r2SCAN with spin–orbit coupling run on triclinic Sr3Te4O11 (space group P-1, no. 2), p-type carriers (remark: The holes are so heavy that they may hop rather than move in bands, which the calculation assumes) finished: S at carrier concentration 1e+18 cm⁻³ and T = 300 K = 717 uV/K, S at carrier concentration 1e+19 cm⁻³ and T = 300 K = 518 uV/K, S at carrier concentration 1e+20 cm⁻³ and T = 300 K = 322 uV/K, S at carrier concentration 1e+21 cm⁻³ and T = 300 K = 135 uV/K
HSE06 with spin–orbit coupling run on Na2PdP2O7 (space group C2/c), holes (remark: The holes are so heavy that they may hop rather than move in bands, which the calculation assumes) finished: S at carrier concentration 1e+18 cm⁻³ and T = 300 K = 761 uV/K, S at carrier concentration 1e+19 cm⁻³ and T = 300 K = 562 uV/K, S at carrier concentration 1e+20 cm⁻³ and T = 300 K = 363 uV/K, S at carrier concentration 1e+21 cm⁻³ and T = 300 K = 158 uV/K
r2SCAN with spin–orbit coupling run on hexagonal LiAsF6·3H2O (space group P63mc, no. 186), p-type carriers finished: S at carrier concentration 1e+18 cm⁻³ and T = 300 K = 709 uV/K, S at carrier concentration 1e+19 cm⁻³ and T = 300 K = 510 uV/K, S at carrier concentration 1e+20 cm⁻³ and T = 300 K = 310 uV/K, S at carrier concentration 1e+21 cm⁻³ and T = 300 K = 99 uV/K
HSE06 with spin–orbit coupling run on Ruddlesden-Popper Sr2HfO4 (space group I4/mmm), electrons finished: S at carrier concentration 1e+18 cm⁻³ and T = 300 K = -503 uV/K, S at carrier concentration 1e+19 cm⁻³ and T = 300 K = -307 uV/K, S at carrier concentration 1e+20 cm⁻³ and T = 300 K = -126 uV/K, S at carrier concentration 1e+21 cm⁻³ and T = 300 K = -24 uV/K
r2SCAN with spin–orbit coupling run on LiClO4 (space group Pnma), holes finished: S at carrier concentration 1e+18 cm⁻³ and T = 300 K = 719 uV/K, S at carrier concentration 1e+19 cm⁻³ and T = 300 K = 521 uV/K, S at carrier concentration 1e+20 cm⁻³ and T = 300 K = 324 uV/K, S at carrier concentration 1e+21 cm⁻³ and T = 300 K = 140 uV/K
r2SCAN with spin–orbit coupling run on monoclinic ordered MgTe0.5Se0.5 (space group Cm, no. 8), electrons in the conduction band finished: S at carrier concentration 1e+18 cm⁻³ and T = 300 K = -297 uV/K, S at carrier concentration 1e+19 cm⁻³ and T = 300 K = -123 uV/K, S at carrier concentration 1e+20 cm⁻³ and T = 300 K = -49 uV/K
HSE06 with spin–orbit coupling run on orthorhombic Ba2GeS4 (space group Pnma, no. 62), electrons in the conduction band finished: S at carrier concentration 1e+18 cm⁻³ and T = 300 K = -476 uV/K, S at carrier concentration 1e+19 cm⁻³ and T = 300 K = -282 uV/K, S at carrier concentration 1e+20 cm⁻³ and T = 300 K = -121 uV/K, S at carrier concentration 1e+21 cm⁻³ and T = 300 K = -27 uV/K
HSE06 with spin–orbit coupling run on monoclinic GaBiCl4 (space group C2/c, no. 15), electrons in the conduction band finished: S at carrier concentration 1e+18 cm⁻³ and T = 300 K = -582 uV/K, S at carrier concentration 1e+19 cm⁻³ and T = 300 K = -384 uV/K, S at carrier concentration 1e+20 cm⁻³ and T = 300 K = -192 uV/K, S at carrier concentration 1e+21 cm⁻³ and T = 300 K = -42 uV/K
r2SCAN with spin–orbit coupling run on Al2SiO (space group I-42d), holes (remark: The undoped crystal's own electrons and holes change the coefficient by 10 μV/K or more up to 10²⁰ per cm³ at 300 K, up to 10²¹ at 600 K and up to 10²¹ at 900 K, and the second set's often at heavier doping and lower temperature too. Those values hang on the overlap, and on giving electrons and holes the same relaxation time. r2SCAN can close a real gap. HSE06 gives these bands no gap) finished: S at carrier concentration 1e+18 cm⁻³ and T = 300 K = 18 uV/K, S at carrier concentration 1e+19 cm⁻³ and T = 300 K = 19 uV/K, S at carrier concentration 1e+20 cm⁻³ and T = 300 K = 22 uV/K, S at carrier concentration 1e+21 cm⁻³ and T = 300 K = 25 uV/K
HSE06 with spin–orbit coupling run on Ba2LaTaO6 (space group P21/c), electrons finished: S at carrier concentration 1e+18 cm⁻³ and T = 300 K = -570 uV/K, S at carrier concentration 1e+19 cm⁻³ and T = 300 K = -374 uV/K, S at carrier concentration 1e+20 cm⁻³ and T = 300 K = -190 uV/K, S at carrier concentration 1e+21 cm⁻³ and T = 300 K = -67 uV/K
r2SCAN with spin–orbit coupling run on tetragonal WZn2MgN4 (space group I-42m, no. 121), electrons in the conduction band finished: S at carrier concentration 1e+18 cm⁻³ and T = 300 K = -458 uV/K, S at carrier concentration 1e+19 cm⁻³ and T = 300 K = -264 uV/K, S at carrier concentration 1e+20 cm⁻³ and T = 300 K = -102 uV/K, S at carrier concentration 1e+21 cm⁻³ and T = 300 K = -43 uV/K
HSE06 with spin–orbit coupling run on Ca2GeB2O7 (space group P-421m), electrons finished: S at carrier concentration 1e+18 cm⁻³ and T = 300 K = -423 uV/K, S at carrier concentration 1e+19 cm⁻³ and T = 300 K = -231 uV/K, S at carrier concentration 1e+20 cm⁻³ and T = 300 K = -80 uV/K